Computed values

amorphous Si2N2O, Ir on Si's site by HSE (remark: this method missed its lab check in oxides; a learned potential made the glass; often inside a band) → standard deviation over sites of the vertical level above valence band (charge 0 to +1) 0.39 eV
amorphous O0.4545Hf0.1818Si0.1818N0.1818, copper interstitial defect by HSE (remark: this method missed its lab check in oxides; a learned potential made the glass; only 3 of 6 sites gave a value) → standard deviation over sites of the vertical level above valence band (charge +1 to +2) 0.54 eV